According to r2SCAN+rVV10, bilayer Al2Si2O5(OH)4 (space group 1) (remark: this method failed a lab check: normal stiffness) has a normal stiffness of 96.5 GPa/nm.
According to r2SCAN+rVV10, a stack of two GeAs monolayers (remark: this method failed a lab check: normal stiffness) has a normal stiffness of 33.9 GPa/nm.
At the r2SCAN+rVV10 level, bilayer As2S3 (space group 2) (remark: this method failed a lab check: normal stiffness) shows a normal stiffness of 60.7 GPa/nm.
According to r2SCAN+rVV10, a stack of two BaPSe3 monolayers has a normal stiffness of 61.9 GPa/nm, a shear stiffness of 9.62 GPa/nm and a gap between the layers' outermost nuclei of 3.13 Å.